{"compound": "K₁₄Cu₃₀Au₁₅", "space_group": "No. 123", "system": "wavelength: 633, thickness: 10", "method": "PBEsol, from the optical spectrum", "intraband plasma energy ħω_p [eV]": 3.69}
{"compound": "FeTi6N4", "space_group": "Cmcm", "method": "r2SCAN+rVV10, from the optical spectrum", "intraband plasma energy ħω_p [eV]": 3.24}